Calculations on Ca4Au3Ge (space group Pmm2) with r2SCAN yield a states at the Fermi level of 0.48 per eV per atom.